When tetragonal BeHg$_{3}$S$_{4}$ (space group I-42m) is calculated with r2SCAN+D3(BJ), the V/N is 22.1 Å3/atom.
We ran r2SCAN on orthorhombic YCuO$_{3}$ (space group Pbcm) and found that its 4d orbital population per Y atom (occupied states) is 1.1, its centroid of the occupied Y 4d PDOS (E$_{VBM}$ = 0) is -2.80 eV, its 3d orbital population per Cu atom (occupied states) is 9.0, its centroid of the occupied Cu 3d PDOS (E$_{VBM}$ = 0) is -3.00 eV, its 2p orbital population per O atom (occupied states) is 4.9 and its centroid of the occupied O 2p PDOS (E$_{VBM}$ = 0) is -2.33 eV.
When orthorhombic MnV$_{2}$B$_{4}$ (space group Immm) is calculated with PBEsol, the calculated E$_{g}$ is 0.00 eV.
When the F$_{\mathrm{O}}$ defect in tetragonal Ti$_{2}$SnO$_{6}$ (space group P4$_{2}$/mnm) is calculated with the study of a defect in HSE06 (with r2SCAN's lattice and size correction), the dopant donor level below the CBM (HSE06) is 0.21 eV and the ionisation energy of the defect's deepest level with respect to the nearer band edge (HSE06) is 0.21 eV.
When VRu2Ga (space group P4/mmm) is calculated with r2SCAN, the V/N is 13.4 Å3/atom.
We ran r2SCAN on CePu2N4 (space group Fd-3m) and found that its calculated E$_{g}$ is 0.15 eV.
When trigonal YbMg$_{2}$RuH$_{8}$ (space group P-3m1) is calculated with r2SCAN, the EFG tensor eigenvalue V$_{zz}$ for Mg is -0.46 ×10²¹ V/m², the Mg quadrupolar asymmetry parameter η$_{Q}$ is 0.00, the Mg NQCC (absolute value) is 2.20 MHz, the highest pure quadrupole resonance frequency of magnesium is 0.660 MHz, the EFG tensor eigenvalue V$_{zz}$ for Ru is 0.93 ×10²¹ V/m² and the Ru quadrupolar asymmetry parameter η$_{Q}$ is 0.00.
We ran r2SCAN on YSc2RhGa3Ge2 (space group Amm2) and found that its unscreened Drude plasma energy is 2.77 eV, its minimum unscreened ħω_p over polarizations is 2.57 eV, its energy of the lowest-lying plasmon is 15.49 eV, its absorptance averaged over the solar spectrum in the opaque limit is 49 %, its luminous transmittance of a 10 nm thick film is 21 % and its width of the photon-energy range with hyperbolic dispersion is 0.00 eV.
We ran r2SCAN on tetragonal Ti$_{2}$TaZn (space group P4/mmm) and found that its EFG tensor eigenvalue V$_{zz}$ for Ti is 1.28 ×10²¹ V/m², its Ti quadrupolar asymmetry parameter η$_{Q}$ is 0.00, its Ti NQCC (absolute value) is 7.63 MHz, its highest pure quadrupole resonance frequency of titanium is 1.64 MHz, its EFG tensor eigenvalue V$_{zz}$ for Ta is 15.5 ×10²¹ V/m² and its Ta quadrupolar asymmetry parameter η$_{Q}$ is 0.00.
When the In$_{\mathrm{Se}}$ defect in tetragonal In$_{2}$TeSe$_{4}$ (space group I4/m) is calculated with r2SCAN+rVV10 with HSE06 band edges, the no. of unpaired electrons for defect charge +3 is 0.00, the no. of unpaired electrons for defect charge +2 is 1, the no. of unpaired electrons for defect charge +1 is 0.00 and the no. of unpaired electrons for defect charge 0 is 1.
We ran r2SCAN on trigonal LaIrCoO$_{6}$ (space group P312) and found that its wavenumber of the lowest-lying optical phonon at the Brillouin zone centre (negative if imaginary) is 104.5 cm⁻¹.
We ran r2SCAN on orthorhombic CrCo$_{5}$Al$_{6}$ (space group Cmmm) and found that its incompressibility is 160 GPa.
We ran r2SCAN on tetragonal SmCr$_{4}$Al$_{8}$ (space group I4/mmm) and found that its ħω_p is 2.10 eV, its √⟨v_F²⟩ is 3.31 ×10⁵ m/s, its product of electrical resistivity ρ and carrier mean free path λ is 38.1 ×10⁻¹⁶ Ω m², its smallest intraband plasma frequency is 1.62 eV, its maximum Drude plasma frequency is 2.30 eV and its ρλ along the most favorable axis is 32.3 ×10⁻¹⁶ Ω m².
When triclinic Pd$_{2}$Au$_{13}$ (space group P-1) is calculated with r2SCAN, the ħω_p is 7.00 eV, the √⟨v_F²⟩ is 10.5 ×10⁵ m/s, the product of electrical resistivity ρ and carrier mean free path λ is 11.1 ×10⁻¹⁶ Ω m², the smallest intraband plasma frequency is 6.47 eV, the maximum Drude plasma frequency is 7.47 eV and the ρλ along the most favorable axis is 10.1 ×10⁻¹⁶ Ω m².
We ran r2SCAN on hexagonal Ta$_{4}$Cu$_{3}$ (space group P6/mmm) and found that its interband imaginary permittivity ε″ at 3 eV is 15 and its interband imaginary permittivity ε″ at 5 eV is 10.
When monoclinic Ca$_{4}$Rh$_{3}$ (space group C2/c) is calculated with r2SCAN, the incompressibility is 46 GPa.